Computed values

Al2 Sr1 Te4 (P4/nbm), absolute temperature 300 K | r²SCAN+rVV10 | median v_g (heat carriers, lowest-κ direction): 1.2 km s⁻¹ | median relaxation time of heat-carrying phonons along the lowest-κ direction: 15 ps
Cu(110)/1L WSSe (Se side down) | r²SCAN+rVV10 with HSE06 band edges (remark: this method failed a lab check: a barrier's change between two contacts, against spectra) | n-type Schottky barrier height: 0.765 eV | p-type Schottky barrier height: 1.165 eV
Ag1 Cu4 Ir1 (P3m1), uniaxial strain ε = +3% along [112̄0] | PBEsol | ΔE vs. the undeformed cell: 4.953 meV/atom | tension-positive uniaxial stress: 4.216 GPa
Ba6 Fe4 O15 Y2 (P2/c) | r²SCAN+U | electron density-of-states effective mass: 15 m_e | effective conduction band density of states (300 K): 1.4e+21 cm⁻³ | energy of the next same-spin conduction band above the lowest conduction band: 0.00 eV | effective mass of holes: 20 m_e | hole DOS effective mass: 8.2 m_e | valence band effective density of states N_v at room temperature: 5.9e+20 cm⁻³